Computed values

monoclinic TiSnO4 (P2/c, monoclinic) / r²SCAN / total spin moment: 0.00 μB/formula unit
hexagonal BeCe2As2Te (P-6m2, hexagonal) / PBEsol (remark: another spin order may be lower) / total magnetic moment: 1.99 μB per formula unit
monoclinic WIr3Co2 (C2/m, monoclinic) / EV93 (remark: another spin order may be lower) / total spin moment per formula unit: 3.10 μB
rhombohedral ScAs3S6 (R-3m, rhombohedral) / r2SCAN+rVV10 / net magnetic moment: 0.00 μB per formula unit
monoclinic Tl2CaZrS4 (C2/c, monoclinic) / r²SCAN / net magnetic moment: 0.00 μB/formula unit
orthorhombic CuScS2 (Pnma, orthorhombic) / r²SCAN / net magnetic moment: 0.00 μB/formula unit
tetragonal Rb4Pb3Sn (I-4, tetragonal) / r2SCAN+rVV10 / total magnetic moment: 0.00 μB per formula unit
monoclinic CaNp2O6 (C2/c, monoclinic) / r²SCAN (remark: the magnetic order is undecided) / total spin moment: 4.00 μB per formula unit
cubic Ga7AlSb8 (F-43m, cubic) / r2SCAN+rVV10 / total magnetic moment: 0.00 μB per formula unit
CuMgP2O7 (P-1) / r2SCAN+U / net moment m per formula unit: 0.00 μB
trigonal LiCuF4 (P-3, trigonal) / r²SCAN / total magnetic moment: 0.67 μB/formula unit
Ti5WAl4 (P4/mmm) / r²SCAN / net moment m per formula unit: 0.00 μB
tetragonal MgVRh4Ga2 (P4/mmm, tetragonal) / r²SCAN (remark: other calculations of this phase find no net moment) / magnetic moment per formula unit: 1.21 μB
hexagonal TiMn3Fe3P4 (P-6m2, hexagonal) / r²SCAN / magnetic moment: 13.30 μB/formula unit
trigonal Bi8W7S14 (P3, trigonal) / r2SCAN+rVV10 / total spin moment per formula unit: 0.00 μB
hexagonal Cs2KBi (P63/mmc, hexagonal) / r²SCAN / net moment per formula unit: 0.00 μB
Mg3TiCO3 (P4/mmm) / HSE06 / net magnetic moment: 0.00 μB per formula unit
trigonal RhIrSn2 (P-3m1, trigonal) / r²SCAN / net moment m per formula unit: 0.00 μB
tetragonal MoCoP (P4/nmm, tetragonal) / r²SCAN / magnetic moment: 0.0 μB/formula unit
cubic Sr16Al24CO48Se3 (F-43m, cubic) / r²SCAN (remark: the magnetic order is undecided) / total spin moment per formula unit: 2.00 μB
tetragonal CsNa2Fe2F7 (I4/mmm, tetragonal) / PBE+U / net magnetic moment: 0.00 μB/formula unit
orthorhombic MnFe3Pt (Fmm2, orthorhombic) / r²SCAN (remark: doubtful: the cells may differ in a second way, such as a distortion that only some of them made, so their differences needn't come from the stated change; another spin order may be lower) / net moment m per formula unit: 12.16 μB
tetragonal ScV2Al4 (I4/mmm, tetragonal) / r²SCAN / net moment per formula unit: 0.00 μB
orthorhombic NbVO4 (Pmn21, orthorhombic) / PBE (remark: another spin order may be lower) / total spin moment: 1.97 μB per formula unit
orthorhombic PbV3O6(PO4) (Pna21, orthorhombic) / r2SCAN+U (remark: the magnetic order is undecided) / magnetic moment: 2.00 μB/formula unit
cubic Rb2ReI6 (Fm-3m, cubic) / HSE12 (remark: not the ground state) / total spin moment: 3.00 μB per formula unit
tetragonal FeRh2Pd (P4mm, tetragonal) / PBE (remark: another spin order may be lower) / net magnetic moment: 2.93 μB/formula unit
alpha-PbSnF4 (P4/nmm, tetragonal) / r2SCAN+rVV10 / total spin moment: 0.00 μB per formula unit
hexagonal PaPtP (P-6m2, hexagonal) / PBEsol / magnetic moment per formula unit: 0.00 μB
cubic perovskite RbCaH3 / r²SCAN / total spin moment: 0.00 μB per formula unit
monoclinic Mn4Fe8CoNi (C2, monoclinic) / PBEsol (remark: doubtful: it relaxed to a cell whose proportions differ from the given one's by over 8%) / net magnetic moment: 0.47 μB/formula unit
monoclinic BeGe4O9 (C2/m, monoclinic) / HSE06 / total magnetic moment: 0.00 μB per formula unit